With GGA-PBEsol, we obtain for GaHf₂TaO₈ (I4̄2m, #121) a magnetic moment of 0.00 μB per formula unit. With r2SCAN meta-GGA, we obtain for CePdHg (P-62m) a magnetic moment of 0.00 μB/formula unit. With r2SCAN meta-GGA, we obtain for orthorhombic perovskite CaRuO₃ a magnetic moment of 2.0 μB/formula unit. Calculations on Sc2CoGa (Fm-3m) with SOGGA (remark: not the ground state) yield a magnetic moment of 0.19 μB/formula unit. Calculations on NbWCN (Pmm2) with r2SCAN meta-GGA yield a magnetic moment of 0.00 μB per formula unit. With r²SCAN+rVV10, we obtain for Hg₂InSb₅ (Cm, #8) a total magnetic moment per formula unit of 0.00 μB. With GGA-PBE, we obtain for Cs₂Au₄Si (F4̄3m, #216) a magnetic moment of 0.00 μB per formula unit. Calculations on Gd₂WO₆ (I4̄2m, #121) with MVS (remark: another spin order may be lower) yield a total spin moment per formula unit of 14.00 μB.